First-principles data

1. Cu$_8$NbTaTi$_2$ (C2/m): PET-OMat-S (machine-learned potential) bulk modulus K 153 GPa
2. Ho5NiPb3 (P63/mcm): DFT (r2SCAN) bulk modulus K 65 GPa
3. Al$_8$Cu (I4/mmm): EAM (force field) bulk modulus K 106 GPa
4. AgAuSc (I4mm): DFT (PBEsol) bulk modulus K 121 GPa